First-principles data

formula & symmetry & case & functional & result \\
\hline
CdAsP & I212121 & P vacancy & HSE & transition level above valence band (+1/0) 1.13 eV; transition level below conduction band (+1/0) 0.01 eV \\
ordered Mg0.5Cd0.5S & R3m, #160 & - & r²SCAN shifted to the HSE06 gap & onset of direct absorption at 1 per μm 2.98 eV; theoretical onset above band gap 0.03 eV; onset of direct absorption at 10 per μm 4.05 eV; direct absorption at 589 nm 0.00 per μm; efficiency of an ideal solar cell 0.5 μm thick by direct absorption 4.7 % \\